First-principles data

compound, symmetry, case, theory, remark, surface energy γ [J/m2]
(010) Ga₂Sc₃Ge₃ surface, "Cmcm, No. 63", -, r2SCAN, -, 1.01
Ga2Al4O9, P-3c1, (01-12) surface, r2SCAN, -, 1.79
KTl3Cr2V2Cl10F2, P1, (310) surface, r2SCAN, perhaps lowered by a distortion, 0.27
(010) Al₃InP₃As surface, "Cm, No. 8", 6.0 Å thick layer, LDA, doubtful: it includes the strain energy of another functional's geometry, 1.02
BaPt4In6, I-42m, "(001) surface, 5.0 Å film", r2SCAN, -, 0.99
(112̄0) Al₂CuRu₃ surface, "P3̄m1, No. 164", 6.3 Å thick layer, HSE06, doubtful: it includes the strain energy of another functional's geometry, 2.34
(100) Li₂RbF₃ surface, "Immm, No. 71", 9.6 Å thick layer, r2SCAN, -, 0.48
(110) CaAs₂ surface, "P2₁/m, No. 11", -, r²SCAN+rVV10, perhaps lowered by a distortion, 0.70
(011̄2) Cr₂Co₄O₉ surface, "P3̄c1, No. 165", -, r2SCAN, -, 1.65
LiSr4CuNi2N4, Fmmm, "(001) surface, no spin", r2SCAN, -, 1.18
(001) PtRb₂S₂ surface, "Immm, No. 71", "top layer Rb, then PtS₂", r²SCAN+rVV10, "The ionisation energy lies outside the usual range, so it may be wrong", 0.56
(101) chalcopyrite ZnSiSb₂ surface, -, -, r²SCAN+rVV10, -, 0.71